Simulation summary

With r²SCAN, we obtain for Au2 Zr1 in P6/mmm a states at Fermi level with spin-orbit coupling of 0.54 per eV per atom.
Calculations on Cr1 S6 Sc1 Y2 in P2<sub>1</sub>/c with r²SCAN yield an energy above hull of 18 meV/atom, a cohesive energy of 5.35 eV/atom and a density of 3.85 g/cm³.
Calculations on Cu1 Hf1 Na1 S2 Se1 in Cmcm with HSE06 yield a calculated band gap of 1.24 eV.
With r²SCAN, we obtain for Ir1 S5 Y7 in Cmc2<sub>1</sub> a hydrostatic bulk modulus of 85.2 GPa.